At the r²SCAN level, SrRhPtSn2 (P4/nmm, tetragonal) shows a volume of the conventional unit cell of 225.8 Å³, a number of formula units Z of 2 and a volume per atom of 22.58 Å³.

According to r2SCAN+rVV10, Zn2GeSe4 (I-42m, tetragonal) has a volume of the unit cell of 335.7 Å³ and a number of atoms in the cell of 14.

At the GGA-PBE level, TiN (P6_3/mmc, hexagonal) shows a volume of the unit cell (Z = 2) of 38.67 Å³ and a volume per atom of 9.668 Å³.

According to GGA-PBE, CoCu (P-6m2, hexagonal) has a cell volume V (2 atoms) of 23.12 Å³ and a volume per atom of 11.56 Å³.